First-principles data

Task: estimate the r²SCAN+rVV10 result for CaMgP₂Se₆ [R3].
Answer: lattice thermal conductivity along a at 300 K by the Boltzmann equation in r2SCAN 4.30 W/(m K), lattice thermal conductivity along b at 300 K by the Boltzmann equation in r2SCAN 4.30 W/(m K), lattice thermal conductivity along c at 300 K by the Boltzmann equation in r2SCAN 0.89 W/(m K), free path beyond which half of the heat is carried at 300 K by the Boltzmann equation in r2SCAN 47.8 nm, mean lattice thermal conductivity with one isotope of each element at 300 K by the Boltzmann equation in r2SCAN 3.20 W/(m K) and share of the heat-carrying phonons' scattering that is by four-phonon collisions at 300 K by the Boltzmann equation in r2SCAN 9.0 %

Q: What does HSE give for Rb2ThBr2Cl4 [I4/mmm]?
A: The calculated least direct gap is 5.77 eV, the calculated band gap with spin-orbit coupling is 5.60 eV and the calculated least direct gap with spin-orbit coupling is 5.60 eV.